At the r2SCAN meta-GGA level, orthorhombic Ga$_5$La$_2$Ni$_4$ (space group Fmmm) (remark: metallic, and in good metals electrons carry most of the heat) shows a Pugh's ratio B/G of 2.10, a longitudinal elastic wave velocity (v$_l$) of 4.78 km/s, a shear sound velocity of 2.58 km/s, an average speed of sound of 2.88 km/s, a Debye temperature T$_D$ of 333 K and a κ$_L$,min of 0.83 W m-1 K-1.